- SnO2 (110) (P4_2/mnm) deposited on SiC2N4 (110) (Pn-3m): r2SCAN+rVV10 work of separation W_sep 0.21 J m-2, d_min (film–substrate) 2.10 Å, dipole-induced potential shift at the interface 2.65 eV
- KNa2Tl3Br6 (space group C2/m): r2SCAN + SOC SOC-corrected r2SCAN band gap 3.17 eV
- monoclinic AsOF (space group Cc, #9), hole carriers: r2SCAN + SOC thermopower at room temperature for a doping level of 1e+18 cm⁻³ 665 uV/K, thermopower at room temperature for a doping level of 1e+19 cm⁻³ 467 uV/K, thermopower at room temperature for a doping level of 1e+20 cm⁻³ 270 uV/K, thermopower at room temperature for a doping level of 1e+21 cm⁻³ 87 uV/K
- trigonal KLiPtCl6 (space group P312, #149): r2SCAN+rVV10 magnitude of the Li quadrupole coupling constant 0.025 MHz, highest nuclear quadrupole resonance frequency of lithium 0.013 MHz, electric field gradient V_zz at Cl 27.3 ×10²¹ V/m², EFG asymmetry (Cl) 0.16, magnitude of the Cl quadrupole coupling constant 54.0 MHz, highest nuclear quadrupole resonance frequency of chlorine 27.1 MHz
- monoclinic Sc4SbSeBr4 (space group P2/m, #10): DFT-r2SCAN hyperbolic bandwidth 0.78 eV, chroma C* 37, CIELAB L* 45, a* 37, b* -3, smallest principal plasma frequency ħω_p 0.35 eV
- RbPdO6Br (space group P312), on the lattice of CsPdO6Br: DFT-r2SCAN lowest zone-centre optic mode frequency (negative when imaginary) 47.57 cm⁻¹, relative permittivity ε_r (electronic contribution, averaged over directions) 4.258, directionally averaged long-wavelength refractive index 2.063
- orthorhombic Ca4Al5Ge6 (space group Cmc2_1, #36): DFT-r2SCAN heat of formation -0.47 eV/atom
- tetragonal La2Au3Sn6 (space group I4mm, #107): DFT-r2SCAN mean atomic volume 26.0 Å^3/atom
- trigonal ordered Mg0.5Zn0.5O (space group P3m1, #156), point defect Li_Mg, under the most favorable growth conditions for the defect: r2SCAN with HSE06 band edges (remark: further charges may be stable) defect formation enthalpy with the Fermi energy at midgap 0.65 eV
- monoclinic KCu2H3P2O8F2 (space group C2/m, #12): r2SCAN+U+rVV10 shear elastic modulus 28 GPa, Young's modulus (Y) 73 GPa
- hexagonal ScHBrCl (space group P6_3mc, #186): r2SCAN+rVV10 electron eff. mass (ab plane) 3.1 mₑ, m_e* along c 1.4 mₑ
- 4H-SiC (space group P6_3mc, #186): AFQMC on cohesion (with the RPA's size correction) AFQMC cohesive energy 6.47 eV/atom, proportion of the cohesion energy arising from correlation effects 31 % [observed: SiC (zincblende, F-43m): cohesive energy 6.37 eV per atom]
- monoclinic SrAu2Al3 (space group C2/m, #12): DFT-r2SCAN bandwidth of hyperbolic dispersion 0.00 eV, average imaginary part of the interband relative permittivity (800–2500 nm) 37
- YNi6Si4 (space group P-6m2), (20-21) surface, ending in Si over Ni2Si2: DFT-r2SCAN vacuum work function 4.41 eV
- monoclinic Ca3BiMn4O12 (space group Pm, #6): DFT-HSE06 max abs(m) in Mn atomic spheres 2.90 μB
- hexagonal BaZnOTe (space group P6_3mc, #186): DFT-r2SCAN n (E ⊥ c) 2.450, refractive index for light polarized along the c axis 2.141